First-principles data

- Sr₄Bi₆O₁₉ (#197): r²SCAN electron density of states mass 0.38 m_e, effective density of conduction states at 300 K 6e+18 per cm³, distance to the next conduction band 1.77 eV, hole mass 35 m_e, hole density of states mass 37 m_e, effective density of valence states at 300 K 5.5e+21 per cm³
- ZnNi₄O₅ (#71): r2SCAN+U magnetic moment 0.00 μB/atom
- Mn2AuS4 (Fd-3m): r²SCAN magnetisation 0.62 T, spin polarisation at Fermi level 100 %
- MgHfCo₂ (#123): r²SCAN quadrupole coupling size (Hf) 759 MHz, highest NQR line (Hf) 152 MHz, field gradient Vzz (Co) -2.13 ×10²¹ V/m², field gradient's asymmetry (Co) 0.04, quadrupole coupling size (Co) 21.6 MHz, highest NQR line (Co) 4.64 MHz
- SrAcFeO4 (I4mm), spins up-up-down: N12 magnetic moment 0.21 μB/atom
- Lu4Ti2MgZnN2 (I4/mmm), on the lattice of Sc4Ti2MgZnN2: r²SCAN mean distance to the nearest neighbour 2.328 Å, mean distance from the Lu site to its 2 nearest neighbours 2.210 Å
- PdTcI6 (C2/m): r2SCAN+rVV10 electron density of states mass 2.9 m_e, effective density of conduction states at 300 K 1.3e+20 per cm³, distance to the next conduction band of its spin 0.06 eV, hole mass 1.5 m_e, hole density of states mass 3.4 m_e, effective density of valence states at 300 K 1.6e+20 per cm³
- KCe2InBr8 (P2/m): r2SCAN+U distance to the next valence band of its spin 0.07 eV
- Fe₂PtNiN (#123): rVV10 volume 11.6 Å³/atom
- beryllium telluride (#136): PET-OMat-S (machine-learned potential) formation energy -0.32 eV/atom
- γ-yttrium disilicate, interstitial Ag: r2SCAN, against HSE06's band edges defect's donor level, below the conduction-band bottom 1.75 eV, defect's acceptor level, above the valence-band top 4.98 eV, defect's deepest level, from the nearer band edge 1.75 eV
- La₈Sn₅As (#82): r²SCAN volume 33.1 Å³/atom
- Ag₅PdF₈ (#82): r²SCAN shear modulus 9.1 GPa, Young's modulus 26.1 GPa, Poisson ratio 0.44, density 7.09 g/cm³, hydrostatic bulk modulus 63.9 GPa, universal anisotropy index 6.9
- AgBeAlSe₃ (#4): r2SCAN+rVV10 formation energy -0.76 eV/atom
- ScGa₂ (#11): HISS calculated band gap 0.00 eV
- C₁₂H₁₄N₆O (#9): r2SCAN+rVV10 shifted to the HSE06 gap refractive index at long wavelengths 1.68, electronic permittivity 2.82, refractive index at 589 nm 1.71, birefringence at long wavelengths 0.017, birefringence at 589 nm 0.019, Abbe number 37
- BaSi₆ON₈ (#44), C replacing N, 4d site at (0, 0.31, 0.81): DD-RSH-CAM transition level above valence band (0/-1) 2.46 eV, transition level below conduction band (0/-1) 4.27 eV
- RaAl2Si2O8 (P-3): r2SCAN shifted to the HSE06 gap refractive index at long wavelengths 1.56, electronic permittivity 2.45, refractive index at 589 nm 1.58, birefringence at long wavelengths 0.006, birefringence at 589 nm 0.007, Abbe number 74
- PtAs (#164): r²SCAN permittivity at 633 nm (ε1) -0.26, permittivity at 633 nm (ε2) 18
- Si₀.₄N₀.₄O₀.₂ glass, Br replacing O, avg. over sites: r²SCAN (remark: the same calculation in HSE06 failed its lab check in oxides; a learned potential made the glass) transition level above valence band (+1/0) 1.93 eV, transition level above valence band (0/-1) 1.75 eV, transition level above valence band (+1/-1) 1.84 eV
- Y4BSe2S (I-4m2): r²SCAN states at the Fermi level 0.24 per eV per atom
- Pr₂Zn₆Ge₃(112̄1) surface (#189), terminated by 4 Zn over Zn and, on the other side, terminated by Zn over Ge: r²SCAN mean surface energy 0.99 J/m², mean tensile surface stress averaged over directions 0.9 N/m
- Sr2Ge3O8 (C2/m), As on Ge's site, site 2a at 0 0 0: r2SCAN with HSE06 band edges unpaired electrons (charge +1) 0.00, unpaired electrons (charge 0) 1, unpaired electrons (charge -1) 0.00
- C₁₇H₁₇BrO₄ (#2): r2SCAN+rVV10 distance to the next valence band 0.01 eV